Simulation summary

* Fe3IrPt6 (P21/m, monoclinic): r2SCAN site moments (Ir) 0.72 μB
* Eu2F8V (P-1, triclinic): r²SCAN+U site moments (Eu) 6.32 μB, site moments (V) 1.51 μB
* Fe2InNi8 (C2/m, monoclinic): r2SCAN site moments (Fe) 3.10 μB, site moments (In) -0.03 μB
* RbLiRuF6 (P312): r2SCAN site moments (Ru) 1.20 μB, site moments (F) 0.06 μB
* C22H30MnN12O8 (P-1, triclinic): r²SCAN+rVV10 site moments (Mn) 4.23 μB
* K2AcUSe4 (P2/m): r²SCAN+rVV10 site moments (U) 2.69 μB
* CdMnO3 (R-3, rhombohedral): r²SCAN+U site moments (Mn) 2.68 μB, site moments (O) -0.03 μB
* CuNi3O6 (Cmmm, orthorhombic): r²SCAN+U site moments (Cu) 0.08 μB
* V2FeNi (P4/mmm): r2SCAN site moments (V) 1.47 μB, site moments (Fe) -2.25 μB, site moments (Ni) 0.51 μB
* AgRhSc3 (Cmcm, orthorhombic): r2SCAN site moments (Rh) 0.05 μB
* CrGa2Te4 (P-3m1, trigonal): r²SCAN+rVV10 site moments (Cr) 3.59 μB
* Br8Ce2K (P-1, triclinic): r²SCAN+U site moments (Ce) 0.70 μB
* C26H16CuN4O4 (P-1): r²SCAN+rVV10 site moments (Cu) 0.64 μB
* K3Ce2EuO6 (C2/m): r²SCAN+U site moments (Ce) 0.71 μB, site moments (Eu) 6.36 μB
* pyrochlore ruthenate Eu2O7Ru2: r2SCAN site moments (Eu) 6.07 μB
* C5H11GdO8 (P21/m, monoclinic): r²SCAN+rVV10 site moments (Gd) 6.88 μB